Calculated properties

Crystal; Symmetry; Theory; E_hull [meV atom⁻¹]; Atomisation energy per atom [eV/atom]; Density of states at the Fermi energy [per eV per atom]; Bare electronic specific heat coefficient γ [mJ/(mol K²)]; Theoretical density [g cm⁻³]
barium cobalt phosphide BaCoP; Cmce; r²SCAN; 34; 4.23; 0.34; 2.40; 5.59